Calculated properties

We ran DFT (r2SCAN) on Ti4ScN6 (Cmcm) and found that its maximum zone-center phonon frequency without the nonanalytic correction is 750 cm^-1, its frequency of the lowest-lying optical mode is 90 cm^-1 and its frequency ω for in-phase motion of scandium and its periodic copies is 247 cm^-1.

We ran r²SCAN+rVV10 on PtY6I10 (P-1) and found that its ΔEf is -1.5 eV atom⁻¹.

When Ba3Ni2PtO9 (Pnma) is calculated with r²SCAN+U, the cell volume per atom is 14 Å3/atom.

We ran HSE06 + SOC on the Sn0.09375Si0.90625–Ge heterointerface, pseudomorphic on Si0.21875Ge0.78125(110) and found that its ΔEc (second layer relative to the first layer) is 0.331 eV, its ΔEv (first layer relative to the second layer) is -0.529 eV, its calculated band gap of the first layer is 0.851 eV and its calculated band gap of the second layer is 0.654 eV.

We ran r²SCAN with HSE06 band edges on interstitial Ta in MgTa2O6 (P42/mnm) and found that its (3+/5+) CTL above the VBM is 3.24 eV, its (3+/5+) CTL below the CBM is 1.17 eV, its (0/+) CTL above the VBM is 3.72 eV and its (0/+) CTL below the CBM is 0.69 eV.

We ran r²SCAN+U on V2Cu2BaO8 (I-42d) and found that its closest V–O contact distance is 1.67 Å, its closest Cu–O contact distance is 1.93 Å and its closest Ba–O contact distance is 2.75 Å.

We ran r²SCAN+rVV10 on K2Cd(SeCN)4·2H2O (C2/c) and found that its energy above hull (E_hull) is 232 meV/atom, its cohesive energy of the solid is 4.17 eV atom⁻¹ and its mass density is 2.83 g cm⁻³.

When CuAsTe3 (Cmc21) (T = 300 K) is calculated with r²SCAN+rVV10, the κ_lat is 0.85 W/(m·K), the phonon thermal conductivity of the isotopically pure crystal is 0.85 W/(m·K), the lattice thermal conductivity κL for 100 nm grains is 0.74 W/(m·K), the lattice thermal diffusivity is 0.58 mm²/s, the volumetric heat capacity at constant volume is 1.45 MJ/(m³ K) and the heat-capacity-weighted anharmonic linewidth-to-frequency ratio in percent is 5.1.

When In(101) on ZrO2-ended BaZrO3(001) (cubic perovskite structure) is calculated with r²SCAN+rVV10 (remark: this method failed a lab check: a work of adhesion's change between two substrates), the work of separation is 0.640 J m-2, the work of adhesion (capped at twice the metal surface energy) is 0.645 J m-2 and the contact angle (CA) is 75.6 °.

When InNi2Sc2 (Cmmm) is calculated with DFT (r2SCAN), the real part of the dielectric function at 633 nm is -0.74 and the optical dielectric constant (imaginary part, 633 nm) is 14.

We ran r²SCAN + SOC on AsS2 (P-1) and found that its σ/τ (undoped, 900 K) is 0.00055 ×10¹⁸ per Ω m s.

When Zr8Si (I4/mmm) is calculated with DFT (r2SCAN), the principal EFG component Vzz at the Si site is -1.09 ×10²¹ V/m² and the quadrupole asymmetry parameter for silicon is 0.00.

We ran DFT (r2SCAN) on Cu2MgNd2 (P4/mbm) and found that its Δa/a0 in percent at a ΔV/V0 of 1% is 0.31 and its relative change in cell parameter c (%) for a relative volume change of 1% is 0.38.

When Ag2BaGeSe2S2 (C2) is calculated with r²SCAN and r²SCAN+rVV10 (remark: signs depend on the cell's orientation), the r41 is 0.52 pm/V and the r52 is 0.05 pm/V.

We ran r²SCAN+rVV10 on a random substitutional alloy of Ca4Bi1.467P0.533O (I4/mmm) and found that its average calcium–bismuth nearest-neighbour (NN) separation is 3.30 Å and its average calcium–phosphorus nearest-neighbour (NN) separation is 3.16 Å.

When Sc2Te (P63mc) is calculated with r²SCAN+D3(BJ)-ATM, the ΔEf is -0.7 eV atom⁻¹.

We ran DFT (r2SCAN) on Sr2Mg2GeSi (P-6m2) and found that its ΔEf is -0.5 eV atom⁻¹.

We ran r²SCAN+rVV10 on InPS4 (P21/c) and found that its hole DOS mass mdh is 3.3 m_e, its effective DOS Nv (T = 300 K) is 1.5e+20 cm^-3 and its ΔE(VB1–VB2) is 0.08 eV.

We ran DFT (r2SCAN) on half-Heusler MgLiAs and found that its mass density is 3.01 g cm⁻³, its E_hull (compound itself excluded from the hull) is -88 meV/atom and its cohesive energy of the solid is 2.95 eV atom⁻¹.

We ran r²SCAN with HSE06 band edges on Hf on Er's site in Er2HfS5 (Pnma) (in the growth that favours it most) and found that its ΔEf(q = +1) with the Fermi energy at the VBM is -0.96 eV and its ΔEf(q = 0) with the Fermi energy at the VBM is 1.04 eV.

When ordered ZnS0.75Te0.25 (P3m1) is calculated with DFT-PBEsol, the lowest optical phonon frequency at Γ (imaginary shown as negative) is 39.12 cm^-1, the average κL at 300 K is 9.518 W/(m·K), the lattice thermal conductivity perpendicular to the c axis at 300 K is 10.94 W/(m·K), the κL,c(300 K) is 6.681 W/(m·K) and the directionally averaged lattice thermal conductivity at 300 K without isotope scattering is 9.903 W/(m·K).

We ran DFT-PBEsol on IrNi2Mn3Si6 (C2/m) and found that its lowest optical phonon frequency at Γ (imaginary shown as negative) is 110.4 cm^-1.

When Sr vacancy in Sr2ZnMoO6 (I4/m) is calculated with r²SCAN with HSE06 band edges (remark: further charges may be stable), the number of unpaired electrons (q = +3) is 1, the number of unpaired electrons (q = +2) is 0.00 and the number of unpaired electrons (q = -2) is 0.00.

We ran DFT (r2SCAN) on Pt3NiSi4 (P21/m) and found that its vibrational Helmholtz energy A_vib at 50 K is 40 meV/atom, its vibrational Helmholtz energy A_vib at 100 K is 37 meV/atom, its vibrational Helmholtz energy A_vib at 200 K is 21 meV/atom, its vibrational Helmholtz energy A_vib at 298 K is -5 meV/atom, its vibrational Helmholtz energy A_vib at 600 K is -124 meV/atom and its vibrational Helmholtz energy A_vib at 1000 K is -342 meV/atom.

When SnAgNa2Cl8 (P-1) is calculated with r²SCAN+rVV10, the closest Ag–Cl contact distance is 2.39 Å, the closest Sn–Cl contact distance is 2.43 Å and the closest Na–Cl contact distance is 2.72 Å.

We ran r²SCAN+rVV10 on AgLiK2Cl4 (Imma) and found that its electron effective mass is 0.44 m_e.

We ran DFT (r2SCAN) on Y4GePSe2 (P2/m) (remark: metallic, and in good metals electrons carry most of the heat) and found that its bulk-to-shear modulus ratio is 1.47, its longitudinal elastic wave velocity (vl) is 5.34 km s⁻¹, its transverse sound velocity is 3.19 km s⁻¹, its Debye-averaged speed of sound is 3.53 km s⁻¹, its Debye temperature is 363 K and its minimal lattice thermal conductivity (k_min) is 0.78 W/(m·K).

When AuRb6Br3Cl2 (C2/m) is calculated with r²SCAN+rVV10, the electron effective mass is 0.93 m_e.

When Sn7Si2C3 (P3m1) is calculated with hybrid DFT (HSE06) (remark: doubtful: it includes the strain energy of another functional's geometry), the ΔEf is 0.6 eV atom⁻¹.

When SrCaSn (001)/Bi2GeO5 (110) is calculated with r²SCAN+rVV10, the work of separation is 1.74 J m-2, the minimum interfacial distance is 2.41 Å and the interface dipole Δ is 0.288 eV.

We ran DFT (r2SCAN) on Ga2CuAsSe2 (I-4m2) and found that its rms displacement of Se along c at 298 K is 0.091 Å and its r.m.s. amplitude of thermal vibration of Se transverse to the c-axis at T = 298 K is 0.093 Å.

We ran DFT (r2SCAN) on a dilute Sb dopant in tungsten digermanide (WGe2) (I4/mmm) (remark: it replaces Ge) and found that its heat of solution ΔH_sol at the solubility limit is 1.23 eV and its volume change of the host lattice is 7.7 Å³ per solute atom.